DFT results

[r²SCAN+rVV10] CaGaSiH (P3m1, #156): volume of the conventional unit cell (Z = 1) = 67.32 Å³, volume per atom = 16.83 Å³
[DFT-PBEsol] PtNiAl3 (P3m1, #156): unit cell volume (5 atoms) = 73.99 Å³